Calculations on Pt₂Zn₃ [C2/m] with r²SCAN yield an interband ε2 (0.5 eV) of 31, an interband ε2 (0.75 eV) of 22, an interband ε2 (1 eV) of 22, an interband ε2 (1.25 eV) of 17, an interband ε2 (1.5 eV) of 13 and an interband ε2 (2 eV) of 13.
Calculations on KLi₂Sb [R3m] with GGA-PBEsol yield a lowest optical phonon at the zone centre (negative if imaginary) of 58.26 cm⁻¹, a mean lattice thermal conductivity at 300 K of 2.288 W/(m K), a lattice thermal conductivity across the c axis at 300 K of 2.775 W/(m K), a lattice thermal conductivity along the c axis at 300 K of 1.314 W/(m K) and a mean lattice thermal conductivity at 300 K with a single isotope of each element of 2.303 W/(m K).
Calculations on Y₄InN₃ [P6₃/mmc] with r²SCAN yield a mean Bader charge (Y) of 1.81 e, a mean Bader charge (In) of -1.22 e and a mean Bader charge (N) of -2.00 e.
With r²SCAN, we obtain for Li₂GeO₃ [Cmc2₁] (300 K) a lattice thermal conductivity (a) of 9.9 W/(m K), a lattice thermal conductivity (b) of 12 W/(m K) and a lattice thermal conductivity (c) of 17 W/(m K).
Calculations on CsBiUO₆ [Imma] (temperature: 900, bands: hse06, carriers: electrons, doping: 19) with r2SCAN's bands fitted to HSE06's (with spin-orbit coupling) yield a band gap of the bands used, in HSE06 with spin-orbit coupling of 2.20 eV.
Calculations on Au at a substitutional site in Si (Δμ at the growth limit of lowest defect ΔH_f) with r2SCAN with HSE06 band edges yield a formation energy with Fermi level at valence band top (charge +1) of 1.17 eV, a formation energy with Fermi level at valence band top (charge -1) of 2.42 eV and a formation energy with Fermi level at valence band top (charge -2) of 3.75 eV.
Calculations on V₅Fe₄Co [P4/mmm] with r²SCAN yield a states at the Fermi level of 0.84 per eV per atom.
With r2SCAN with HSE06 band edges, we obtain for Cd on the Ge site in CdGeN₂ [I4̄2d] a transition level above valence band (-1/-2) of 1.64 eV and a transition level below conduction band (-1/-2) of 0.38 eV.
With r2SCAN+U, we obtain for Rb2CdNp3O12 [P-1] a volume of 19 Å³ per atom.
With HSE, we obtain for La₄MgSi₃O₁₃ [P6₃] a calculated band gap of 6.3 eV.
With r²SCAN, we obtain for Cs₂NpI₆ [Fm3̄m] (remark: doubtful) a lowest optical phonon at the zone centre (negative if imaginary) of -147.2 cm⁻¹.
Calculations on CrGeSbO6 [P42nm] (at 600 K) with r2SCAN+U yield a frequency below which heat is carried (50%) of 99 cm-1 and a frequency below which heat is carried (90%) of 253 cm-1.
Calculations on C₁₁H₁₂NO₅P [P2₁] with r2SCAN+rVV10 shifted to the HSE06 gap yield a refractive index at long wavelengths of 1.68, an electronic permittivity of 2.84, a refractive index at 589 nm of 1.71, a birefringence at long wavelengths of 0.187, a birefringence at 589 nm of 0.203 and a Abbe number of 34.
With HSE, we obtain for Sc₂ZnAl [P4/mmm] (ε_biax = +2% in the (110) plane) a density of states within about 0.2 eV of the Fermi level of 0.427 states/eV per atom, a mean Fermi velocity of 4.648 10⁵ m/s, an energy relative to the unstrained cell of 8.711 meV/atom and a mean in-plane stress, positive in tension of 3.494 GPa.
With r2SCAN with spin–orbit coupling, we obtain for electron transport in CaSeO₄ [Cmce] a Seebeck coefficient at 300 K (doping 1e+18 per cm³) of -422 μV/K, a Seebeck coefficient at 300 K (doping 1e+19 per cm³) of -230 μV/K and a Seebeck coefficient at 300 K (doping 1e+20 per cm³) of -79 μV/K.
Calculations on KScGeSe₃ [P2₁/m] with r2SCAN+rVV10 yield a quadrupole coupling size (Sc) of 1.83 MHz, a highest NQR line (Sc) of 0.388 MHz, a field gradient Vzz (Ge) of -7.48 ×10²¹ V/m², a field gradient's asymmetry (Ge) of 0.37, a quadrupole coupling size (Ge) of 35.4 MHz and a highest NQR line (Ge) of 5.84 MHz.
Calculations on CuAsTe [Pnma] with r²SCAN yield an elastic constant (C44) of 31.5 GPa, an elastic constant (C55) of 34.2 GPa and an elastic constant (C66) of 16.3 GPa.
Calculations on Ti3Co2Pt [P4/mmm] with r²SCAN yield a nearest neighbours (Ti–Co) of 2.59 Å and a nearest neighbours (Ti–Pt) of 2.71 Å.
Calculations on electrons in La2ZnTiO6 [P21/c] with r2SCAN with spin–orbit coupling yield a Seebeck coefficient at 900 K (doping 1e+18 per cm³) of -839 μV/K, a Seebeck coefficient at 900 K (doping 1e+19 per cm³) of -640 μV/K, a Seebeck coefficient at 900 K (doping 1e+20 per cm³) of -442 μV/K and a Seebeck coefficient at 900 K (doping 1e+21 per cm³) of -245 μV/K.
With r²SCAN, we obtain for Se substituting for S (next to 3 Cu and 1 Ge) in Cu₂GeS₃ [Imm2] (site fraction 1/15) a substitution energy of 0.4 eV.
Calculations on K₂Nd₂IrO₇ [R3̄c] with r²SCAN yield a volume of 15 Å³ per atom.
Calculations on the Ca₃Zn₄ON₄ (011̄8) surface [R3̄m] with r²SCAN yield a surface energy of 0.9 J/m².
Calculations on CeYH₂Br₄ [P6̄m2] with r2SCAN+rVV10 shifted to the HSE06 gap yield a refractive index at 589 nm (across c) of 1.96 and a refractive index at 589 nm (along c) of 1.88.
With GGA-PBEsol, we obtain for In₃Ga₅P₅As₃ [Pmm2] a calculated smallest direct gap of 0.518 eV.